formula; functional; largest altermagnetic band splitting [eV]; mean altermagnetic spin-splitting energy ⟨ΔE⟩ [eV]
perovskite DyO3V; r²SCAN+U; 0.13; 0.012